{"compound": "SrCrO3", "space_group": "P4/mbm", "method": "r²SCAN+U", "magnetic moment [μB per formula unit]": 0.00}
{"compound": "Tl12SiO4(TeO3)4", "space_group": "I-43m", "method": "DFT-r2SCAN", "net moment [μB/formula unit]": 0.00}
{"compound": "ZrV2S4Te2", "space_group": "#164", "method": "r²SCAN+rVV10", "remark": "another spin order may be lower", "magnetic moment [μB/formula unit]": 2.36}
{"compound": "Hf3MoSi4", "space_group": "Pm", "method": "DFT-r2SCAN", "remark": "another spin order may be lower", "net magnetic moment [μB per formula unit]": 0.72}
{"compound": "scandium trichloride (ScCl3)", "space_group": "#194", "method": "HSE06+D3", "net magnetic moment [μB/formula unit]": 0.00}
{"compound": "Ni3FeAs2", "space_group": "#2", "method": "DFT-r2SCAN", "magnetic moment [μB per formula unit]": 0.00}
{"compound": "YC", "space_group": "Fm-3m", "method": "DFT-r2SCAN", "magnetic moment per formula unit [μB]": 0.00}
{"compound": "Al4Na5F17", "space_group": "#71", "method": "DFT-r2SCAN", "total magnetic moment [μB per formula unit]": 0.00}
{"compound": "Co2Mg", "space_group": "#227", "method": "LDA+SOC", "total magnetic moment per formula unit [μB]": 2.37}
{"compound": "CuBaCl3", "space_group": "#63", "method": "r²SCAN+rVV10", "total spin moment per formula unit [μB]": 0.00}
{"compound": "AgNd5Te4", "space_group": "#71", "method": "DFT-r2SCAN", "remark": "4f moments left out", "total magnetic moment [μB per formula unit]": 0.00}
{"compound": "TaCrBa3O7", "space_group": "#107", "method": "DFT-r2SCAN", "total magnetic moment per formula unit [μB]": 0.00}
{"compound": "demicheleite-(Br) (BiSBr)", "space_group": "Pnma", "method": "vdW-DF-cx", "total magnetic moment per formula unit [μB]": 0.00}
{"compound": "Ba4Ti3TaO12", "space_group": "P4/mmm", "method": "DFT-r2SCAN", "total spin moment [μB per formula unit]": 0.00}
{"compound": "BaMoP2O8", "space_group": "#12", "method": "r²SCAN+rVV10", "total magnetic moment per formula unit [μB]": 0.00}
{"compound": "RbOsH2Cl8", "space_group": "P-1", "method": "r²SCAN+rVV10", "magnetic moment [μB per formula unit]": 0.00}
{"compound": "Mg4La2NdAg4", "space_group": "Immm", "method": "SOGGA", "remark": "another spin order may be lower", "total moment μ_tot [μB per formula unit]": 3.82}
{"compound": "Cu2CaTe2", "space_group": "#166", "method": "optB86b-vdW", "magnetic moment per formula unit [μB]": 0.00}
{"compound": "MnRh2WO8", "space_group": "Cmmm", "method": "revTPSS", "remark": "another spin order may be lower", "net moment per formula unit [μB]": 3.10}
{"compound": "PtNiNb", "space_group": "#102", "method": "DFT-r2SCAN", "net magnetic moment [μB per formula unit]": 0.00}
{"compound": "Ni5Co3Sc2", "space_group": "#166", "method": "DFT-r2SCAN", "total magnetic moment [μB per formula unit]": 6.23}
{"compound": "Ce(CO3)F", "space_group": "P-62m", "method": "DFT-r2SCAN", "total magnetic moment per formula unit [μB]": 1.00}
{"compound": "NiMn2Ca2Sb4", "space_group": "#99", "method": "DFT-PBE", "total magnetic moment [μB/formula unit]": 0.00}
{"compound": "SnIrNi", "space_group": "#194", "method": "DFT-r2SCAN", "total magnetic moment [μB per formula unit]": 0.00}
{"compound": "Al3ZnCuSb4", "space_group": "#111", "method": "DFT-r2SCAN", "magnetic moment [μB/formula unit]": 0.00}
{"compound": "lithium selenoindate (LiInSe2)", "space_group": "#164", "method": "DFT-r2SCAN", "total spin moment [μB/formula unit]": 0.00}
{"compound": "IrPtCo2Cu2", "space_group": "P3m1", "method": "DFT-PBEsol", "remark": "another spin order may be lower", "total magnetic moment [μB per formula unit]": 3.73}
{"compound": "SnKIBr2", "space_group": "#62", "method": "DFT-r2SCAN", "total spin moment [μB per formula unit]": 0.00}
{"compound": "Ga2SnTe", "space_group": "I-42d", "method": "DFT-r2SCAN", "net magnetic moment [μB/formula unit]": 0.00}
{"compound": "Al2MnV", "space_group": "#123", "method": "DFT-r2SCAN", "remark": "another spin order may be lower", "total moment μ_tot [μB per formula unit]": 3.31}
{"compound": "Ca2H3Br", "space_group": "#164", "method": "r²SCAN+rVV10", "total moment μ_tot [μB per formula unit]": 0.00}
{"compound": "IrRuMnGe", "space_group": "#216", "method": "PBEsol+SOC", "remark": "other calculations of this phase find no net moment", "total magnetic moment per formula unit [μB]": 3.99}